Calculated properties

We ran DFT (PBE) on Li2SiF6 (space group P312) and found that its volume of the conventional unit cell is 93.78 Å³ and its number of formula units Z is 1. When Cs2PdICl6 (space group I4/mmm, No. 139) is calculated with r2SCAN+rVV10, the volume of the conventional unit cell is 624.6 Å³ and the number of formula units Z is 2. We ran DFT-LDA on CuAl2-type Ta2Ni and found that its volume of the conventional unit cell (12 atoms) is 177.8 Å³. When Ta2Sn3S3Se7 (space group P3m1, No. 156) is calculated with r2SCAN+rVV10, the volume of the conventional unit cell is 356.7 Å³ and the number of formula units Z is 1. We ran DFT (r2SCAN) on Mn2CoIrNi5 (space group Cm) and found that its volume of the conventional unit cell is 211.8 Å³, its number of formula units Z is 2 and its volume per atom is 11.77 Å³. When Zn5S2Se2Te (space group I-4m2) is calculated with DFT (PBE), the volume of the conventional unit cell is 465.4 Å³ and the number of atoms in the cell is 20. We ran DFT (r2SCAN) on Sr3Pd8Pt (space group R-3m, No. 166) and found that its volume of the conventional unit cell (hexagonal axes, Z = 3) is 694.8 Å³ and its volume per atom is 19.30 Å³. We ran DFT (PBE) on ordered HgS0.5Se0.5 (space group P-4m2, No. 115) and found that its volume of the conventional unit cell (4 atoms) is 115.6 Å³. When Ca3HgCu2O6 (space group P2/m, No. 10) is calculated with DFT-LDA, the volume of the conventional unit cell is 145.3 Å³ and the number of atoms in the cell is 12. We ran DFT (r2SCAN) on CaZn2Sb2 (space group P-3m1) and found that its volume of the conventional unit cell is 127.3 Å³, its number of atoms in the cell is 5 and its volume per atom is 25.46 Å³. We ran vdW-DF-C09 on A-type Lu2O3 (space group P-3m1) and found that its volume of the conventional unit cell (5 atoms) is 63.01 Å³. We ran r2SCAN+rVV10 on Al2B2Sb3As (space group Cm, No. 8) and found that its volume of the conventional unit cell is 352.0 Å³ and its number of formula units Z is 2. When marcasite-type NiAs2 is calculated with PET-OMat-S (machine-learned potential), the volume of the conventional unit cell is 99.39 Å³ and the number of atoms in the cell is 6. We ran DFT (r2SCAN) on MnPd4Au (space group P-1, No. 2) and found that its volume of the conventional unit cell (Z = 1) is 91.91 Å³. When HfTi5N6 (space group P-1, No. 2) is calculated with DFT (r2SCAN), the volume of the conventional unit cell (Z = 1) is 118.8 Å³. We ran DFT (r2SCAN) on IrSi (space group Pm-3m, No. 221) and found that its volume of the conventional unit cell is 26.61 Å³ and its number of atoms in the cell is 2.